Computed values

Crystal & Symmetry & Case & Method & Largest persistent d-electron local moment in the paramagnet [Bohr magnetons] & Instantaneous d-shell moment (maximum over sites) [Bohr magnetons] & Quasiparticle mass enhancement 1/Z \\
\hline
Z-phase NbCrN(110) & - & d$_{slab}$ = 6.4 Å & PBEsol+DMFT & 0.515 & 2.160 & 1.389 \\
TaCo$_6$Cu & P4/mmm, tetragonal & uniaxial strain ∥ [001]: +3% & PBEsol+DMFT & 0.872 & 1.621 & 2.062 \\